crystal & space group & system & theory & result & experiment \\
\hline
1L-Bi2Te3 supported on 1T-TaS2 & - & - & r²SCAN+rVV10 & rigid work of separation 0.276 J/m2; vertical distance between the monolayer and the surface 3.319 Å; WF of the contact 5.205 eV & - \\
Ba2MgP2 & Cmc21 & - & r²SCAN+rVV10 & constant-volume specific heat capacity at 298 K 0.325 kJ/(kg K) & - \\
TiN(001)/HfO2(110) (polar orthorhombic hafnia structure) & - & - & r²SCAN+rVV10 with HSE06 band edges & ΦBn 1.99 eV & TiN on HfO2: Schottky barrier for electrons = 2.6 eV (polycrystalline ALD film) \\
BaZnCd3 & I4mm & - & vdW-DF2 & E_f -0.4 eV per atom & - \\
LiCaN & Pnma & - & r2SCAN & hole eff. mass (b direction) 1.3 m0; m*h,a 4.3 m0; c-axis hole effective mass 10 m0 & - \\
Sc2AsSe & P4/mmm & neutral arsenic antisite on the scandium site (next to 4 As and 2 Se), 32-atom cell & r2SCAN & D(E) averaged from about 0.4 eV below to about 0.4 eV above EF 0.422 states/eV per atom & - \\
SrCu2GaAl & Imm2 & - & r2SCAN & free-carrier plasma frequency 5.13 eV; r.m.s. Fermi speed 6.89 ×10⁵ m/s; ρλ 14.6 ×10⁻¹⁶ Ω m²; smallest intraband plasma frequency 4.77 eV; largest principal plasma frequency 5.52 eV; ρλ product along the best axis 12.3 ×10⁻¹⁶ Ω m² & - \\
Ge3SeTe2 & P-3m1 & - & r2SCAN & average volume per atom 25 Å³/atom & - \\
SrNbO3 & Pnma & - & r2SCAN & average Bader charge of Sr 1.62 e; average Bader charge of Nb 2.48 e; average Bader charge of O -1.37 e & - \\
ZnGe14Si17 & Pm & - & HSE06 & computed band gap 0.0 eV & - \\
La2Pd4AgSn3 & P-4m2 & - & r2SCAN & Vzz at the La nucleus -3.21 ×10²¹ V/m²; asymmetry parameter of the electric field gradient at La 0.21; size of the La NMR quadrupolar coupling CQ 16.0 MHz; max. NQR freq. (La) 3.41 MHz; Vzz at the Ag nucleus 7.56 ×10²¹ V/m²; asymmetry parameter of the electric field gradient at Ag 0.00 & - \\
C14H11N3O2S & P-1 & - & r²SCAN+rVV10 & C 2p orbital occupancy per atom 2.7; occupied C 2p band centre relative to the VBM -5.20 eV; H 1s orbital occupancy per atom 0.7; occupied H 1s band centre relative to the VBM -5.95 eV; O 2p orbital occupancy per atom 4.1; occupied O 2p band centre relative to the VBM -5.28 eV & - \\